| crystal | symmetry | theory | remark | result |
|---|---|---|---|---|
| Ga4AlP4Sb | Cm, monoclinic | HSE06 | - | unit cell dimension a 13.12 Å; b 3.959 Å; cell parameter along the c axis 9.705 Å; mass per unit volume 4.178 g/cm3; mean NN distance 2.390 Å; conventional unit-cell parameter β 119.5 deg |
| amorphous Si34.7Sr7.1O21.5N36.7 | - | r2SCAN | a learned potential made the glass | ε(0) 8.739 |